Calculated properties

Formula  Symmetry  Theory  Remark  Total magnetic moment [μB/formula unit]
tetragonal TaVRu  I4mm  DFT-r2SCAN  the magnetic order is undecided  0.00
TiV2Mo  F-43m  DFT-PBE  -  0.00
In8AsO8  Fm-3m  DFT-PBEsol  -  0.00
orthorhombic W₂CrB₅  Amm2  DFT-r2SCAN  -  1.57
orthorhombic Cr₃B₄  Immm  DFT-r2SCAN  -  0.00
triclinic KSrCu₂Cl₆  P1̄  r2SCAN+U+rVV10  -  1.0
cubic ZrFeRh₄  F4̄3m  DFT-r2SCAN  another spin order may be lower  4.57
monoclinic Sr₂SiO₄  -  r2SCAN+rVV10  -  0.00
tetragonal SrCuO₂  -  DFT-r2SCAN  -  0.00
cubic Rb₄U₃NbO₁₂  Im3̄m  r2SCAN+U  -  0.00
orthorhombic Ta₂Mn₂Cr₃Ru  Pmmm  DFT (LDA)  doubtful; another spin order may be lower  2.00
Y15Pt16AgP16  Fmm2  DFT-r2SCAN  -  0.00
VFe2Pt2  C2/m  DFT-PBEsol  doubtful  4.48
triclinic YScTe₂S₂  P1  DFT-r2SCAN  -  0.00
triclinic FeNb₅O₁₄  P1  DFT-r2SCAN  the magnetic order is undecided  1.67
hexagonal NaCaP  P6̄2m  DFT-PBE  -  0.00
cubic NaLi₃I₃Cl  Pm3̄m  DFT-HSE06  -  0.00
Co2NiGa4  I4/mmm  DFT-r2SCAN  -  0.00
orthorhombic Y₃Zn₁₁  Immm  DFT-r2SCAN  -  0.00
orthorhombic Nb₂VAu  Ama2  DFT-HSE06  -  1.43
tetragonal InPb₂Bi  P4/mmm  DFT-r2SCAN  -  0.00
TiFe  Pm-3m  optB86b-vdW  -  0.00
GdMg3  Pm-3m  DFT-PBE  -  0.00
cubic LiMgGa₃As₄  P4̄3m  HSE06+D3  -  0.00